DFT results

Ti2CrNiRh2Al2 [P-4m2] by DFT (r2SCAN) => conventional cell volume 109.2 Å³, number of atoms in the cell 8, volume per atom 13.65 Å³
Ca2Co3Rh2B4 [Fmmm] by DFT (r2SCAN) => cell volume V (44 atoms) 527.6 Å³
gray As [R-3m] by HSE06+D3(BJ) => volume of the unit cell (hexagonal axes) 120.9 Å³, number of atoms in the cell 6, volume per atom 20.14 Å³
KCoIrSe3 [P21/m] by DFT (r2SCAN) => volume of the unit cell 274.9 Å³, number of atoms in the cell 12